Task: estimate the r²SCAN result for BeSiAsP (space group I212121).
Answer: frequency of the most intense Raman mode 298 cm^-1, area percentage of the strongest Raman peak 14, Raman efficiency dS/dΩ of the most intense line 800 ×10⁻⁹ per cm per sr, spectrally integrated Raman efficiency (all bands) 5800 ×10⁻⁹ per cm per sr and average high-frequency dielectric constant ε_∞ 9.16

Q: What does r2SCAN+rVV10 and r2SCAN give for C2H3InO5 (space group I-42d)?
A: The frequency of the most intense Raman mode is 3040 cm^-1, the area percentage of the strongest Raman peak is 13, the Raman efficiency dS/dΩ of the most intense line is 59 ×10⁻⁹ per cm per sr, the spectrally integrated Raman efficiency (all bands) is 450 ×10⁻⁹ per cm per sr and the average high-frequency dielectric constant ε_∞ is 2.64.

Task: estimate the r2SCAN+rVV10 and r2SCAN result for SrLaAuSe2S (space group Cmcm).
Answer: frequency of the most intense Raman mode 170 cm^-1, area percentage of the strongest Raman peak 35, Raman efficiency dS/dΩ of the most intense line 1200 ×10⁻⁹ per cm per sr, spectrally integrated Raman efficiency (all bands) 3600 ×10⁻⁹ per cm per sr and average high-frequency dielectric constant ε_∞ 7.17

Q: What does r2SCAN+rVV10 and r2SCAN give for MgHgSe2 (space group Cm)?
A: The frequency of the most intense Raman mode is 55 cm^-1, the area percentage of the strongest Raman peak is 55, the Raman efficiency dS/dΩ of the most intense line is 1300 ×10⁻⁹ per cm per sr, the spectrally integrated Raman efficiency (all bands) is 2300 ×10⁻⁹ per cm per sr and the average high-frequency dielectric constant ε_∞ is 6.66.

Q: What does r2SCAN+rVV10 and r2SCAN give for YInS2 (space group R3m)?
A: The frequency of the most intense Raman mode is 69 cm^-1, the area percentage of the strongest Raman peak is 42, the Raman efficiency dS/dΩ of the most intense line is 1300 ×10⁻⁹ per cm per sr, the spectrally integrated Raman efficiency (all bands) is 3100 ×10⁻⁹ per cm per sr and the average high-frequency dielectric constant ε_∞ is 7.98.

Q: What does r²SCAN give for L21 Co2NbGa?
A: The frequency of the most intense Raman mode is 224 cm^-1.

Task: estimate the r²SCAN result for ordered Cs0.25Na0.75Li3GeO4 (space group I4/m).
Answer: frequency of the most intense Raman mode 767 cm^-1, area percentage of the strongest Raman peak 39, Raman efficiency dS/dΩ of the most intense line 75 ×10⁻⁹ per cm per sr, spectrally integrated Raman efficiency (all bands) 190 ×10⁻⁹ per cm per sr and average high-frequency dielectric constant ε_∞ 2.79

Task: estimate the r²SCAN result for silver(I) hexafluoroarsenate (AgAsF6) (space group R-3).
Answer: frequency of the most intense Raman mode 657 cm^-1, area percentage of the strongest Raman peak 69, Raman efficiency dS/dΩ of the most intense line 230 ×10⁻⁹ per cm per sr, spectrally integrated Raman efficiency (all bands) 320 ×10⁻⁹ per cm per sr and average high-frequency dielectric constant ε_∞ 2.23

Task: estimate the r²SCAN result for Cd2SnGeP4 (space group I-4).
Answer: frequency of the most intense Raman mode 302 cm^-1, area percentage of the strongest Raman peak 52, Raman efficiency dS/dΩ of the most intense line 4700 ×10⁻⁹ per cm per sr, spectrally integrated Raman efficiency (all bands) 9100 ×10⁻⁹ per cm per sr and average high-frequency dielectric constant ε_∞ 10.78

Q: What does r2SCAN+rVV10 and r2SCAN give for Ga2TeSe2 (space group I41md)?
A: The frequency of the most intense Raman mode is 164 cm^-1, the area percentage of the strongest Raman peak is 63, the Raman efficiency dS/dΩ of the most intense line is 3700 ×10⁻⁹ per cm per sr, the spectrally integrated Raman efficiency (all bands) is 5900 ×10⁻⁹ per cm per sr and the average high-frequency dielectric constant ε_∞ is 6.44.

Q: What does r2SCAN+rVV10 and r2SCAN give for C12H24CaCl2N6O7 (space group C2)?
A: The frequency of the most intense Raman mode is 3486 cm^-1, the area percentage of the strongest Raman peak is 6, the Raman efficiency dS/dΩ of the most intense line is 42 ×10⁻⁹ per cm per sr, the spectrally integrated Raman efficiency (all bands) is 650 ×10⁻⁹ per cm per sr and the average high-frequency dielectric constant ε_∞ is 2.55.

Task: estimate the r²SCAN result for ordered Sn0.75Ge0.25O2 (space group Immm).
Answer: frequency of the most intense Raman mode 633 cm^-1, area percentage of the strongest Raman peak 65, Raman efficiency dS/dΩ of the most intense line 69 ×10⁻⁹ per cm per sr, spectrally integrated Raman efficiency (all bands) 110 ×10⁻⁹ per cm per sr and average high-frequency dielectric constant ε_∞ 4.15